{"formula": "Ba3Bi2O8", "sg": "R-3m, No. 166", "case": "hole carriers", "xc": "r²SCAN + SOC", "maximum S²σ/τ at room temperature for abs(S) ≥ 100 μV/K [×10¹⁰ W/(m K² s)]": 8.2}
{"formula": "Na3Mg(CO3)(PO4)", "sg": "P21/m, No. 11", "case": "electron carriers", "xc": "r²SCAN + SOC", "highest power factor normalised by the relaxation time at room temperature [×10¹⁰ W/(m K² s)]": 3.2, "highest power factor normalised by the relaxation time at 600 K [×10¹⁰ W/(m K² s)]": 8.7, "highest power factor normalised by the relaxation time at 900 K [×10¹⁰ W/(m K² s)]": 15}
{"formula": "M-type LuTaO4", "sg": "C2/c, No. 15", "case": "hole carriers", "xc": "r²SCAN + SOC", "highest power factor normalised by the relaxation time at room temperature [×10¹⁰ W/(m K² s)]": 8.9, "highest power factor normalised by the relaxation time at 600 K [×10¹⁰ W/(m K² s)]": 20, "highest power factor normalised by the relaxation time at 900 K [×10¹⁰ W/(m K² s)]": 23}
{"formula": "Sr4Bi2O", "sg": "I4/mmm, No. 139", "case": "electron carriers", "xc": "HSE06 + SOC", "highest power factor normalised by the relaxation time at room temperature [×10¹⁰ W/(m K² s)]": 3.9, "highest power factor normalised by the relaxation time at 600 K [×10¹⁰ W/(m K² s)]": 15, "highest power factor normalised by the relaxation time at 900 K [×10¹⁰ W/(m K² s)]": 29}
{"formula": "SrAl2GeO6", "sg": "C2/c", "case": "holes", "xc": "HSE06 + SOC", "highest power factor normalised by the relaxation time at room temperature [×10¹⁰ W/(m K² s)]": 5.3, "highest power factor normalised by the relaxation time at 600 K [×10¹⁰ W/(m K² s)]": 11, "highest power factor normalised by the relaxation time at 900 K [×10¹⁰ W/(m K² s)]": 15}
{"formula": "Y4Te3Se4", "sg": "C2/m, No. 12", "case": "hole carriers", "xc": "r²SCAN + SOC", "highest power factor normalised by the relaxation time at room temperature [×10¹⁰ W/(m K² s)]": 16, "highest power factor normalised by the relaxation time at 600 K [×10¹⁰ W/(m K² s)]": 23, "highest power factor normalised by the relaxation time at 900 K [×10¹⁰ W/(m K² s)]": 24}
{"formula": "rock-salt ScAs", "case": "electron carriers", "xc": "r²SCAN + SOC", "remark": "The undoped crystal's own electrons and holes change the coefficient by 10 μV/K or more up to 10²¹ per cm³ at 300 K, up to 10²¹ at 600 K and up to 10²¹ at 900 K, and the second set's often at heavier doping and lower temperature too. Those values hang on the overlap, and on giving electrons and holes the same relaxation time. r2SCAN can close a real gap. HSE06 gives these bands no gap", "highest power factor normalised by the relaxation time at room temperature [×10¹⁰ W/(m K² s)]": 0.90, "highest power factor normalised by the relaxation time at 600 K [×10¹⁰ W/(m K² s)]": 3.5, "highest power factor normalised by the relaxation time at 900 K [×10¹⁰ W/(m K² s)]": 7.5}
{"formula": "Pb2HgO2Cl2", "sg": "C2/m, No. 12", "case": "hole carriers", "xc": "r²SCAN + SOC", "highest power factor normalised by the relaxation time at room temperature [×10¹⁰ W/(m K² s)]": 5.1, "highest power factor normalised by the relaxation time at 600 K [×10¹⁰ W/(m K² s)]": 15, "highest power factor normalised by the relaxation time at 900 K [×10¹⁰ W/(m K² s)]": 25}
{"formula": "MgSiAsP", "sg": "I212121", "case": "holes", "xc": "HSE06 + SOC", "maximum S²σ/τ at room temperature for abs(S) ≥ 100 μV/K [×10¹⁰ W/(m K² s)]": 16}
{"formula": "Li2Ga2GeS6", "sg": "Fdd2, No. 43", "case": "hole carriers", "xc": "r²SCAN + SOC", "maximum S²σ/τ at room temperature for abs(S) ≥ 100 μV/K [×10¹⁰ W/(m K² s)]": 5.7}
{"formula": "KZn(CO3)F", "sg": "P-6c2, No. 188", "case": "hole carriers", "xc": "r²SCAN + SOC", "highest power factor normalised by the relaxation time at room temperature [×10¹⁰ W/(m K² s)]": 15, "highest power factor normalised by the relaxation time at 600 K [×10¹⁰ W/(m K² s)]": 27, "highest power factor normalised by the relaxation time at 900 K [×10¹⁰ W/(m K² s)]": 30}
{"formula": "LaYCu2O2Te2", "sg": "P4mm, No. 99", "case": "hole carriers", "xc": "r²SCAN + SOC", "maximum S²σ/τ at room temperature for abs(S) ≥ 100 μV/K [×10¹⁰ W/(m K² s)]": 5.1, "maximum S²σ/τ at 600 K for abs(S) ≥ 100 μV/K [×10¹⁰ W/(m K² s)]": 20}
{"formula": "BiIn2S4", "sg": "Imma", "case": "electrons", "xc": "HSE06 + SOC", "highest power factor normalised by the relaxation time at room temperature [×10¹⁰ W/(m K² s)]": 0.43, "highest power factor normalised by the relaxation time at 600 K [×10¹⁰ W/(m K² s)]": 1.2, "highest power factor normalised by the relaxation time at 900 K [×10¹⁰ W/(m K² s)]": 2.4}
{"formula": "α-Ca(BH4)2", "sg": "Fddd, No. 70", "case": "electron carriers", "xc": "HSE06 + SOC", "highest power factor normalised by the relaxation time at room temperature [×10¹⁰ W/(m K² s)]": 3.6, "highest power factor normalised by the relaxation time at 600 K [×10¹⁰ W/(m K² s)]": 9.9, "highest power factor normalised by the relaxation time at 900 K [×10¹⁰ W/(m K² s)]": 17}
{"formula": "Mg3Sn(CO3)4", "sg": "R32, No. 155", "case": "hole carriers", "xc": "HSE06 + SOC", "remark": "The holes are so heavy that they may hop rather than move in bands, which the calculation assumes", "highest power factor normalised by the relaxation time at room temperature [×10¹⁰ W/(m K² s)]": 12, "highest power factor normalised by the relaxation time at 600 K [×10¹⁰ W/(m K² s)]": 15, "highest power factor normalised by the relaxation time at 900 K [×10¹⁰ W/(m K² s)]": 14}
{"formula": "3R-CaSi2", "sg": "R-3m", "case": "holes", "xc": "r²SCAN + SOC", "remark": "The undoped crystal's own electrons and holes change the coefficient by 10 μV/K or more up to 10²⁰ per cm³ at 300 K, up to 10²¹ at 600 K and up to 10²¹ at 900 K, and the second set's often at heavier doping and lower temperature too. Those values, of which some even have their sign reversed, hang on the overlap, and on giving electrons and holes the same relaxation time. r2SCAN can close a real gap", "highest power factor normalised by the relaxation time at room temperature [×10¹⁰ W/(m K² s)]": 0.43, "highest power factor normalised by the relaxation time at 600 K [×10¹⁰ W/(m K² s)]": 0.32}
{"formula": "matlockite-type PbIF", "case": "electron carriers", "xc": "HSE06 + SOC", "maximum S²σ/τ at room temperature for abs(S) ≥ 100 μV/K [×10¹⁰ W/(m K² s)]": 2.8, "maximum S²σ/τ at 600 K for abs(S) ≥ 100 μV/K [×10¹⁰ W/(m K² s)]": 8.3, "maximum S²σ/τ at 900 K for abs(S) ≥ 100 μV/K [×10¹⁰ W/(m K² s)]": 38}
{"formula": "Y2Cu2O2SeS", "sg": "P4mm, No. 99", "case": "hole carriers", "xc": "HSE06 + SOC", "highest power factor normalised by the relaxation time at room temperature [×10¹⁰ W/(m K² s)]": 13, "highest power factor normalised by the relaxation time at 600 K [×10¹⁰ W/(m K² s)]": 34, "highest power factor normalised by the relaxation time at 900 K [×10¹⁰ W/(m K² s)]": 51}
{"formula": "ordered Ga0.5Al0.5PS4", "sg": "P222, No. 16", "case": "hole carriers", "xc": "HSE06 + SOC", "highest power factor normalised by the relaxation time at room temperature [×10¹⁰ W/(m K² s)]": 5.5, "highest power factor normalised by the relaxation time at 600 K [×10¹⁰ W/(m K² s)]": 12, "highest power factor normalised by the relaxation time at 900 K [×10¹⁰ W/(m K² s)]": 15}
{"formula": "Li2O2", "sg": "C2/m, No. 12", "case": "hole carriers", "xc": "r²SCAN + SOC", "highest power factor normalised by the relaxation time at room temperature [×10¹⁰ W/(m K² s)]": 13, "highest power factor normalised by the relaxation time at 600 K [×10¹⁰ W/(m K² s)]": 43, "highest power factor normalised by the relaxation time at 900 K [×10¹⁰ W/(m K² s)]": 64}
{"formula": "K2CuNbSe4", "sg": "Fddd, No. 70", "case": "electron carriers", "xc": "HSE06 + SOC", "highest power factor normalised by the relaxation time at room temperature [×10¹⁰ W/(m K² s)]": 8.7, "highest power factor normalised by the relaxation time at 600 K [×10¹⁰ W/(m K² s)]": 16, "highest power factor normalised by the relaxation time at 900 K [×10¹⁰ W/(m K² s)]": 19}
{"formula": "ordered CdGeAs1.5P0.5", "sg": "C2, No. 5", "case": "electron carriers", "xc": "HSE06 + SOC", "highest power factor normalised by the relaxation time at room temperature [×10¹⁰ W/(m K² s)]": 0.94, "highest power factor normalised by the relaxation time at 600 K [×10¹⁰ W/(m K² s)]": 2.7, "highest power factor normalised by the relaxation time at 900 K [×10¹⁰ W/(m K² s)]": 11}
{"formula": "SnNS", "sg": "P21/c, No. 14", "case": "electron carriers", "xc": "r²SCAN + SOC", "maximum S²σ/τ at room temperature for abs(S) ≥ 100 μV/K [×10¹⁰ W/(m K² s)]": 16}
{"formula": "Rb2TeSe2", "sg": "Cmc21, No. 36", "case": "electron carriers", "xc": "HSE06 + SOC", "highest power factor normalised by the relaxation time at room temperature [×10¹⁰ W/(m K² s)]": 9.8, "highest power factor normalised by the relaxation time at 600 K [×10¹⁰ W/(m K² s)]": 20, "highest power factor normalised by the relaxation time at 900 K [×10¹⁰ W/(m K² s)]": 29}